1. InPtAgGa (F-43m): rev-vdW-DF2 unit-cell volume 287.0 Å³, number of atoms in the cell 16, volume per atom 17.94 Å³
2. Hf2S (P6_3/mmc): DFT-r2SCAN cell volume (6 atoms) 116.3 Å³
3. zinc-blende GaAs (F-43m): DFT-PBE unit cell volume 190.2 Å³, number of atoms in the cell 8
4. Sn3Ge5 (Cm): PET-MAD-S 1.6 (machine-learned potential) unit-cell volume 444.7 Å³, number of formula units Z 2